HSE gives tetragonal Cs₂(N₃)Br (P4/mbm, #127) a calculated band-gap energy of 5.27 eV.
GGA-PBE predicts that CaCu5-type YCu₅ (P6/mmm, #191) has a calculated band-gap energy of 0.00 eV.
r2SCAN+rVV10 predicts that orthorhombic RbCuSb₂Se₂S₂ (Cmcm, #63) has a calculated band-gap energy of 0.05 eV.
As measured, KBiFe2O5 (phase not stated) has a band gap of 1.6 eV. HSE predicts that tetragonal KBiFe₂O₅ (P4/mmm, #123) has a calculated band-gap energy of 2.90 eV.
r2SCAN+rVV10 predicts that monoclinic KBSe₃ (Cc, #9) (spin polarisation off) has a calculated band-gap energy of 1.66 eV.
HSE predicts that orthorhombic CsKPtP₂ (Cmcm, #63) has a calculated band-gap energy of 1.75 eV.
r²SCAN predicts that La3Eu2Pb3 (P63/mcm) has a calculated band-gap energy of 0.00 eV.
Experiment gives LiCl (Fm-3m) a band gap of 9.4 eV (NaCl structure). TASK predicts that rocksalt LiCl (Fm3̄m, #225) has a calculated band-gap energy of 9.45 eV.
GGA-PBEsol gives a nanosheet of GeBiSbTe₄ (uniaxial Δa/a0 = -1.5%, with a the shortest lattice vector) a calculated band-gap energy of 0.37 eV.
HSE06+D3 predicts that tetragonal MgCdS₂ (I4̄2d, #122) has a calculated band-gap energy of 3.37 eV.
r2SCANh gives rhombohedral InAlS₃ (R3̄, #148) a calculated band-gap energy of 2.67 eV.
HSE predicts that Li11Ta3O9F4 (Cm) has a calculated band-gap energy of 2.88 eV.